crystal  symmetry  case  functional  result  experiment
Fe2CoZn  P4/mmm  -  r2SCAN  hull distance 88 meV atom⁻¹; atomisation energy per atom 3.93 eV atom⁻¹; density of states at the Fermi level 0.42 per eV per atom; bare electronic specific heat coefficient γ 4.00 mJ/(mol K²); volumetric mass density 8.27 g/cm^3  -
Sc3IrB7  Cmcm  -  r2SCAN  hull distance 51 meV atom⁻¹; atomisation energy per atom 6.49 eV atom⁻¹; density of states at the Fermi level 0.22 per eV per atom; bare electronic specific heat coefficient γ 5.7 mJ/(mol K²); volumetric mass density 5.97 g/cm^3; formation enthalpy with spin-orbit coupling -0.803 eV atom⁻¹  -
TiNi10B3  Fm-3m  -  r2SCAN  hull distance 40 meV atom⁻¹; atomisation energy per atom 5.31 eV atom⁻¹; density of states at the Fermi level 0.48 per eV per atom; bare electronic specific heat coefficient γ 15.8 mJ/(mol K²); volumetric mass density 7.98 g/cm^3  -
YBiHf2O8  P-1  -  r2SCAN, harmonic, at constant volume  isochoric heat capacity at 298 K from r2SCAN harmonic lattice dynamics 233 J/(mol K)  -
Ti8Al4C3O  P-3m1  -  r2SCAN  hull distance 30 meV atom⁻¹; atomisation energy per atom 5.83 eV atom⁻¹; density of states at the Fermi level 0.35 per eV per atom; bare electronic specific heat coefficient γ 13.1 mJ/(mol K²); volumetric mass density 4.14 g/cm^3  -
Ho3Rh2In4  P-6  temperature: 300  self-consistent phonons (a learned potential corrected by r2SCAN+rVV10, on DFT's structure as the potential relaxed it when warm)  SCPH vibrational entropy S_vib at 300 K (r2SCAN-corrected potential) 381.6 J/(mol K); onset temperature of phonon stability (SCPH, ML potential corrected to r²SCAN) 0.0 K; lattice anharmonicity σ at 300 K (SCPH with an r²SCAN-corrected force field, zero-point effects omitted) 0.21  -
LaRu2GeSi  I4mm  -  PBEsol+DMFT  electronic specific heat coefficient 5.365 mJ/(mol K²)  -
MnIn2PaO6  R3  -  r2SCAN+U  hull distance 192 meV atom⁻¹; density of states at the Fermi level 0.37 per eV per atom; bare electronic specific heat coefficient γ 8.7 mJ/(mol K²); volumetric mass density 7.53 g/cm^3; formation enthalpy with spin-orbit coupling -2.423 eV atom⁻¹  -
löllingite-type RuAs2  -  -  r2SCAN  constant-volume heat capacity (Cv, 50 K) 11.1 J/(mol K); constant-volume heat capacity (Cv, 100 K) 37.8 J/(mol K); constant-volume heat capacity (Cv, 200 K) 61.5 J/(mol K); constant-volume heat capacity (Cv, 298 K) 68.4 J/(mol K); constant-volume heat capacity (Cv, 600 K) 73.2 J/(mol K); constant-volume heat capacity (Cv, 1000 K) 74.1 J/(mol K)  -
Ti4CP2N  P-3m1  -  r2SCAN  hull distance 60 meV atom⁻¹; atomisation energy per atom 6.09 eV atom⁻¹; density of states at the Fermi level 0.43 per eV per atom; bare electronic specific heat coefficient γ 8.16 mJ/(mol K²); volumetric mass density 4.69 g/cm^3  -
SnCuGe  F-43m  -  PET-OMAD-S (machine-learned potential)  frequency of the lowest Γ-point optical mode (negative values denote imaginary frequencies) 116.2 1/cm; mean coefficient of linear thermal expansion at T = 300 K 9.966 ×10⁻⁶ K⁻¹; mode-averaged Grüneisen parameter at T = 300 K 1.095; isobaric heat capacity Cp at T = 300 K 73.38 J/(mol K); S(298.15 K) 127.95 J/(mol K)  -
HfNb5C6  C2/m  -  r2SCAN  hull distance 3 meV atom⁻¹; atomisation energy per atom 7.74 eV atom⁻¹; density of states at the Fermi level 0.33 per eV per atom; bare electronic specific heat coefficient γ 9.5 mJ/(mol K²); volumetric mass density 8.66 g/cm^3; formation enthalpy with spin-orbit coupling -0.718 eV atom⁻¹  -
NaPr2OsO6  P21/c  -  r2SCAN  lattice vibrational entropy at 50 K 17 J/(mol K); lattice vibrational entropy at 100 K 59 J/(mol K); lattice vibrational entropy at 200 K 146 J/(mol K); lattice vibrational entropy at 298 K 219 J/(mol K); lattice vibrational entropy at 600 K 373 J/(mol K); lattice vibrational entropy at 1000 K 495 J/(mol K)  -
C15 TaV2  -  -  PBEsol+DMFT  electronic specific heat coefficient 17.697 mJ/(mol K²)  -
PdPt2Si4  R-3m  ε_biax = -2.4% in the (0001) plane  PBEsol+DMFT  electronic specific heat coefficient 5.754 mJ/(mol K²)  -
AgInTe2  P-4m2  -  PET-OMAD-S (machine-learned potential)  frequency of the lowest Γ-point optical mode (negative values denote imaginary frequencies) 34.53 1/cm; mean coefficient of linear thermal expansion at T = 300 K 11.87 ×10⁻⁶ K⁻¹; mode-averaged Grüneisen parameter at T = 300 K 1.168; isobaric heat capacity Cp at T = 300 K 98.52 J/(mol K); S(298.15 K) 189.12 J/(mol K)  AgInTe2 (chalcopyrite, I-42d): linear thermal expansion coefficient 4.3 10⁻⁶/K (polycrystal)